DFT results

Task: estimate the r2SCAN result for Rb3Tl2O4 (C2/c).
Answer: average Rb Bader charge 0.82 e, average Tl Bader charge 1.13 e and average O Bader charge -1.18 e

Task: estimate the r2SCAN result for monoclinic Sc5CSe5 (C2/m, #12).
Answer: average Sc Bader charge 1.74 e, average C Bader charge -2.21 e and average Se Bader charge -1.30 e